A (110) slab of Al3PtCo2 (approximately 8 Å thick, indexed in the ordered unit cell, with Ru on the outermost Al sites) was studied in GGA-PBEsol, where its average DOS within approximately ±0.2 eV of the Fermi level equals 1.011 states/eV per atom, its spin polarization near the Fermi level equals -19.37 % and its highest spin magnetic moment among all atomic sites equals 1.505 μB.
Within DD-RSH-CAM with spin-orbit coupling, ZrBaSe2S [#62] is found to have a theoretical electronic band gap of 1.18 eV.
Within r2SCAN+rVV10, C10H10BrF6N2P [P21/c] is found to have a n(N 2p) per atom summed over filled states of 3.3, an occupied N 2p band center relative to the valence band maximum of -4.51 eV, a n(Br 4p) per atom summed over filled states of 4.8, an occupied Br 4p band center relative to the valence band maximum of -1.31 eV, a n(F 2p) per atom summed over filled states of 5.6 and an occupied F 2p band center relative to the valence band maximum of -4.01 eV.
Within r2SCAN+U, Cr2FeBi3O12 [#15] is found to have a ΔE to next VB (same spin) of 0.01 eV.
Cu2Ba2PAs [#187] was studied in r²SCAN, where its unit-cell edge length a equals 4.268 Å, its lattice parameter c equals 9.217 Å, its density ρ equals 5.796 g/cm³, its average nearest-neighbour interatomic distance equals 2.759 Å, its d_min(P–first shell) equals 2.464 Å and its maximum first-shell bond length around phosphorus equals 2.464 Å.
Pd3Cu3Al2 [Pmmm] was studied in r²SCAN (remark: metallic, and in good metals electrons carry most of the heat), where its B/G equals 2.60, its compressional wave velocity equals 5.39 km s⁻¹, its shear sound velocity equals 2.72 km s⁻¹, its Debye-averaged speed of sound equals 3.05 km s⁻¹, its Debye temperature equals 384 K and its κ_min equals 1.1 W m-1 K-1.
ordered Cs1.5K0.5O3 [#167] was studied in r²SCAN, where its n(Cs 5p) per atom summed over filled states equals 5.9, its centroid of the occupied Cs 5p PDOS (E_F = 0) equals -8.98 eV, its n(K 3p) per atom summed over filled states equals 6.0, its centroid of the occupied K 3p PDOS (E_F = 0) equals -13.96 eV, its n(O 2p) per atom summed over filled states equals 4.4 and its centroid of the occupied O 2p PDOS (E_F = 0) equals -4.13 eV.
Mg5SeS3Te [Cm] was studied in PET-OMAD-S (machine-learned potential), where its shear sound speed (polycrystalline) equals 3.455 km s⁻¹ and its Debye temperature (elastic) equals 422.0 K.